Simulation summary

Calculations on the (001) surface of NbZn5 in P4/mmm with r2SCAN yield a work function of 4.37 eV.
Calculations on electron carriers in ZnGa2SiAs4 in I-42m with r²SCAN + spin-orbit coupling yield a highest power factor over relaxation time (with a coefficient of at least 100 microvolt per K, 300 K) of 4.8 ×10¹⁰ W/(m K² s) and a highest power factor over relaxation time (with a coefficient of at least 100 microvolt per K, 600 K) of 42 ×10¹⁰ W/(m K² s).
With r2SCAN, we obtain for MoGeAs in C2/m a theoretical band gap of 0.00 eV.
Calculations on R-3m PtCoO2(0001) on R-3c Al2O3(01-12), fit 3 with r²SCAN+rVV10 (remark: this method failed a lab check: work of separation) yield a work of separation of 3.04 J/m².
With HSE06, we obtain for LaAu in Pnma a theoretical band gap of 0.00 eV.
With HSE06, we obtain for potassium tin tribromide (KSnBr3) in R3c a bulk modulus of 4 GPa.
With r²SCAN+rVV10 with HSE06 band edges, we obtain for a cubic ZrO2(110)/orthorhombic AlGaN2(100) [wurtzite (11-20)] heterostructure a valence offset (film less substrate) of -1.60 eV and a conduction offset (film less substrate) of -0.995 eV.
With HSE06, we obtain for ordered Ge0.625Si0.375 in Cm (ε_biax = +2% in the (010) plane) a lattice constant a of 13.36 Å, a lattice constant b of 3.919 Å, a lattice constant c of 6.975 Å, a density of 4.133 g/cm³, a mean distance to the nearest neighbour of 2.429 Å and a shortest distance from Si to its first shell of neighbours of 2.419 Å.
With HISS, we obtain for LiGaS2 in Pna21 (on the r2SCAN structure) a theoretical band gap of 4.80 eV. Experiment gives LiGaS2 (Pna21) a band gap of 4.15 eV.
Calculations on tantalum diselenide (TaSe2) in R-3m with optB88-vdW yield a density of states within about 0.2 eV of the Fermi level of 0.568 states/eV per atom and a mean Fermi velocity of 4.726 10⁵ m/s.
Calculations on Sc6IrSb2 in P-62m with r2SCAN yield an electrons per atom (filled shells, Sc 3d) of 1.9, a band centre from the Fermi level (filled shells, Sc 3d) of -1.84 eV, an electrons per atom (filled shells, Ir 5d) of 8.1, a band centre from the Fermi level (filled shells, Ir 5d) of -3.07 eV, an electrons per atom (filled shells, Sb 5s) of 1.6 and a band centre from the Fermi level (filled shells, Sb 5s) of -10.11 eV.
With r²SCAN+rVV10, we obtain for ordered Ta2Se0.5S0.5 in P4mm a bulk modulus of 92 GPa.